Computed values

AlPtRuNb (P4mm, no. 99) was studied in r2SCAN, where its formation energy per atom equals -0.71 eV/atom.